DFT results

According to r²SCAN, Bi3InIr4O14 (R-3m) has a net magnetization of 0.0 μ_B/atom.